DFT results

[HSE06 hybrid DFT] Ba6Mg7F26(011) surface [Immm], top layer Ba (out of BaF2), then 2 F, from the bulk band edges: surface electron affinity χ = -0.39 eV
[r2SCAN meta-GGA] Cs2ScAgF6(110) surface [Fm-3m], t_film = 12.6 Å: surface electron affinity χ = 2.95 eV
[r2SCAN meta-GGA] CaCuCrS3 [P21/m], (001) surface, ending in S over S and Cr, from the bulk band edges: surface electron affinity χ = 4.44 eV
[r2SCAN meta-GGA] Li5La5Si4N12(101) surface [P-4b2], top layer LaN2 (out of LiLaSiN2), then LiN, from the bulk band edges: surface electron affinity χ = 0.78 eV
[HSE06 hybrid DFT] Ba2ZnWO6 [Fm-3m], (100) surface, ending in half a plane of Ba over O, from the bulk band edges: surface electron affinity χ = 0.16 eV
[DFT-LDA] CsTlF2(001) surface [C2/m], t_film = 5.4 Å: surface electron affinity χ = 1.80 eV
[r2SCAN meta-GGA] cubic Ag2O [Pn-3m], (221) surface, ending in half a plane of Ag over O, from the bulk band edges: surface electron affinity χ = 4.94 eV
[DFT-LDA] Sb2STe2, isolated sheet (remark: doubtful): electron affinity χ = 4.79 eV